Simulation summary

Formula & Space group & Case & Theory & Remark & Result \\
\hline
C11b Cr2Al & I4/mmm, tetragonal & niobium at the aluminum position, 1/9 substitution & OFR2 & - & electronic DOS in a window of about ±0.4 eV centered on the Fermi energy 0.735 states/eV per atom \\
orthorhombic TiTaO4 & Cmm2, orthorhombic & zirconium at the titanium position (site 2 of 3), 1/6 substitution & DFT-PBEsol & - & electronic DOS in a window of about ±0.4 eV centered on the Fermi energy 0.471 states/eV per atom; spin polarisation near the Fermi level 32.98 %; net spin magnetization integrated over the cell 4.848 Bohr magnetons; maximum local spin moment 0.536 Bohr magnetons \\
rhombohedral Bi4SeS2 & R-3m, rhombohedral & neutral sulfur-on-selenium antisite, calculated in a cell of 28 atoms & vdW-DF-cx & - & electronic DOS in a window of about ±0.4 eV centered on the Fermi energy 0.204 states/eV per atom \\
A15 V3Sn & - & rhodium at the tin position, 1/8 substitution & DFT-r2SCAN & - & electronic DOS in a window of about ±0.4 eV centered on the Fermi energy 1.163 states/eV per atom \\
V2AlC MAX phase & - & arsenic at the aluminum position, 1/8 substitution & HISS & - & electronic DOS in a window of about ±0.4 eV centered on the Fermi energy 0.406 states/eV per atom \\
Ru3PtPd2Si3 & Pm & Ag substituting for Pt, 1 in 4 & HSE12s & - & electronic DOS in a window of about ±0.4 eV centered on the Fermi energy 0.462 states/eV per atom \\
tetragonal LaTa2Ru3 & P4/mmm, tetragonal & - & DFT-r2SCAN & - & electronic DOS in a window of about ±0.4 eV centered on the Fermi energy 0.557 states/eV per atom; highest Gamma-point phonon wavenumber of the calculated cell 232.7 cm^-1 \\
orthorhombic NbRhSi & Pnma, orthorhombic & gold at the rhodium position, 1/8 substitution & DFT-r2SCAN & - & electronic DOS in a window of about ±0.4 eV centered on the Fermi energy 0.405 states/eV per atom \\
cubic perovskite SrFeO3 & - & germanium at the iron position, x_Ge = 25% & DFT (LDA) & - & electronic DOS in a window of about ±0.4 eV centered on the Fermi energy 0.278 states/eV per atom; spin polarisation near the Fermi level -28.65 %; net spin magnetization integrated over the cell 10.68 Bohr magnetons; maximum local spin moment 2.867 Bohr magnetons \\
tetragonal CaNb2Ir2 & I4/mmm, tetragonal & - & DFT-HSE06 & - & electronic DOS in a window of about ±0.4 eV centered on the Fermi energy 0.396 states/eV per atom \\
monoclinic Ta2Ti6Si5Ge3 & Pm, monoclinic & zirconium at the tantalum position (next to 3 Ge, 5 Si, 2 Ta and 2 Ti), 1/4 substitution & DFT-PBEsol & - & electronic DOS in a window of about ±0.4 eV centered on the Fermi energy 0.603 states/eV per atom \\
hexagonal MgPdGa & P-6m2, hexagonal & neutral palladium monovacancy, calculated in a cell of 36 atoms & DFT-HSE06 & - & electronic DOS in a window of about ±0.4 eV centered on the Fermi energy 0.287 states/eV per atom \\
ScAg2O4 & I41/a & - & DFT-r2SCAN & - & electronic DOS in a window of about ±0.4 eV centered on the Fermi energy 0.506 states/eV per atom \\
monoclinic B6N3As2Sb & Cm, monoclinic & - & optB88-vdW & - & electronic DOS in a window of about ±0.4 eV centered on the Fermi energy 0.067 states/eV per atom \\
monoclinic Ga3B5N4As4 & Cm, monoclinic & - & HSE12s & doubtful & electronic DOS in a window of about ±0.4 eV centered on the Fermi energy 0.093 states/eV per atom \\
rhombohedral Mo7Cr & R-3m, rhombohedral & tungsten at the chromium position, 1/4 substitution & r2SCAN+rVV10 & - & electronic DOS in a window of about ±0.4 eV centered on the Fermi energy 0.649 states/eV per atom \\
tetragonal Zr3Pd2Al & P4/mmm, tetragonal & hafnium at the zirconium position (next to 4 Al, 4 Pd and 4 Zr), 1/12 substitution & DFT-PBEsol & - & electronic DOS in a window of about ±0.4 eV centered on the Fermi energy 0.868 states/eV per atom \\
monoclinic ordered Hf0.5Ti0.5Au & C2/m, monoclinic & - & DFT-r2SCAN & - & electronic DOS in a window of about ±0.4 eV centered on the Fermi energy 0.588 states/eV per atom; spin polarisation near the Fermi level 21.03 %; polycrystalline shear modulus in the Voigt-Reuss-Hill approximation 48.25 GPa; VRH Young's modulus 130.6 GPa; maximum local spin moment 1.222 Bohr magnetons; excess enthalpy over a mechanical mixture of Pmma TiAu and Pmma HfAu -40.06 meV atom⁻¹ \\
rhombohedral Pd6Ag2Cu3 & R-3m, rhombohedral & - & DFT-PBEsol & - & electronic DOS in a window of about ±0.4 eV centered on the Fermi energy 0.769 states/eV per atom; polycrystalline shear modulus in the Voigt-Reuss-Hill approximation 60.29 GPa; VRH Young's modulus 162.4 GPa; C11 277.2 GPa; C12 130.9 GPa; C13 120.2 GPa \\
monoclinic Hf3Zr2S6Te4 & Cm, monoclinic & - & r2SCAN+D3(BJ) & - & electronic DOS in a window of about ±0.4 eV centered on the Fermi energy 0.202 states/eV per atom \\
SrCaPtCuAl4 & P1 & - & DFT-HSE06 & - & electronic DOS in a window of about ±0.4 eV centered on the Fermi energy 0.354 states/eV per atom \\
monoclinic Cu2SnSiP4 & C2, monoclinic & - & DFT-r2SCAN & doubtful: the average over energy may be far from the value at the Fermi level itself, and can even change the other way & electronic DOS in a window of about ±0.4 eV centered on the Fermi energy 0.433 states/eV per atom \\
monoclinic NpSi2 & C2/c, monoclinic & - & MS-B86bl & - & electronic DOS in a window of about ±0.4 eV centered on the Fermi energy 1.803 states/eV per atom; maximum local spin moment 3.594 Bohr magnetons \\
orthorhombic MgSc5Ni6 & Immm, orthorhombic & - & HSEsol & - & electronic DOS in a window of about ±0.4 eV centered on the Fermi energy 0.494 states/eV per atom \\